Calculated properties

Within r2SCAN, ScMgZn2 (Fm-3m) (remark: metallic, and in good metals electrons carry most of the heat) is found to have a κe (Wiedemann–Franz, 300 K) of 75 W/(m·K), a B/G ratio of 1.48, a P-wave velocity VP of 5.41 km/s, a transverse speed of sound of 3.23 km/s, an average elastic wave velocity vm of 3.57 km/s, a Debye temperature (ΘD) of 410 K and a glass limit of κ_lat of 0.98 W/(m·K).
RhIn₃ (P4₂/mnm) (absolute temperature 300 K) was studied in r2SCAN (remark: metallic, and in good metals electrons carry most of the heat; the lattice part leaves out scattering by electrons, so may be too high), where its κe (Wiedemann–Franz, 300 K) equals 10 W/(m·K), its κL,a equals 1.2 W/(m·K), its b-axis lattice thermal conductivity equals 1.2 W/(m·K) and its c-axis lattice thermal conductivity equals 0.85 W/(m·K).
Ti₃Mo (Immm) was studied in r2SCAN (remark: metallic, and in good metals electrons carry most of the heat), where its κe (Wiedemann–Franz, 300 K) equals 14 W/(m·K), its B/G ratio equals 2.54, its P-wave velocity VP equals 5.87 km/s, its transverse speed of sound equals 2.98 km/s, its average elastic wave velocity vm equals 3.34 km/s, its Debye temperature (ΘD) equals 390 K and its glass limit of κ_lat equals 1.0 W/(m·K). Experimentally, Ti0.75Mo0.25 (alloy, bcc (β), Im-3m) has a Debye temperature of 320 K (calorimetric, low-temperature specific heat).